Computed values

AlGeNi in F4̄3m, cubic (+1.6% uniaxial strain along [110]) was studied in HSEsol, where its volume equals 14.3 Å³ per atom.
Cu₂O₃Pb in Pmmn, orthorhombic was studied in HSE06 (remark: doubtful: it relaxed to a cell whose proportions differ from the given one's by over 8%), where its density of states within about 0.4 eV of the Fermi level equals 0.250 states/eV per atom.
antiperovskite CuMn₃N was studied in r²SCAN+DMFT at 600 K with a fixed double counting, where its resistivity's change with a tenth of the assumed scattering rate equals 1 %, its paramagnet's power factor at 600 K by DMFT equals 0.0 μW/(cm K²) and its paramagnet's electronic thermal conductivity at 600 K by DMFT equals 6.5 W/(m K).
Fe substituting for Hf (Fe_Hf) in HfS₂ in R3̄m, rhombohedral (in the growth that favours it most) was studied in r²SCAN+rVV10 with HSE06 band edges, where its formation energy with Fermi level at valence band top (charge +2) equals 2.41 eV, its formation energy with Fermi level at valence band top (charge +1) equals 1.45 eV, its formation energy with Fermi level at valence band top (charge 0) equals 1.75 eV, its formation energy with Fermi level at valence band top (charge -1) equals 2.40 eV and its formation energy with Fermi level at valence band top (charge -2) equals 3.89 eV.